DFT results

| Compound | Space group | Functional | Result |
|---|---|---|---|
| Cr5 Ir1 V6 | Immm | DFT (r2SCAN) | states at the Fermi level per eV per atom of its element (V 3d) 0.63; states at the Fermi level per eV per atom of its element (Cr 3d) 0.38; states at the Fermi level per eV per atom of its element (Ir 5d) 0.12 |
| Al3 Ca1 Zn1 | I-4m2 | DFT (r2SCAN) | states at the Fermi level per eV per atom of its element (Ca 3d) 0.23; states at the Fermi level per eV per atom of its element (Zn 3d) 0.008; states at the Fermi level per eV per atom of its element (Al 3p) 0.18 |
| Mg2Pt2Zn3 | C2/m | DFT (r2SCAN) | states at the Fermi level per eV per atom of its element (Pt 5d) 0.13; states at the Fermi level per eV per atom of its element (Zn 3d) 0.005 |
| ThBeSn | P63/mmc | DFT (r2SCAN) | states at the Fermi level per eV per atom of its element (Th 6d) 0.28; states at the Fermi level per eV per atom of its element (Th 5f) 0.15; states at the Fermi level per eV per atom of its element (Sn 5s) 0.001; states at the Fermi level per eV per atom of its element (Sn 5p) 0.036 |